Calculated properties

| formula | space group | system | theory | result |
|---|---|---|---|---|
| wurtzite AlAs | P63mc | C on As's site, in the growth that favours it most | r2SCAN with HSE06 band edges | defect formation enthalpy with the Fermi energy at midgap 0.90 eV |
| HfB2O5 | P21/c | - | r²SCAN | volume 8.5 Å³ per atom |
| LiBaCu2P2 | P-3m1, no. 164 | - | r²SCAN | position of the reflectivity dip 490 nm; reflectivity at the dip wavelength 25 % |
| CsPaSe3 | Pm-3m, no. 221 | - | r2SCAN+rVV10 | shear modulus 30.5 GPa; elastic modulus (E) 78.0 GPa; ν 0.28; density 6.01 g/cc; bulk modulus of elasticity 59.2 GPa; universal anisotropy factor A_U 1.7 |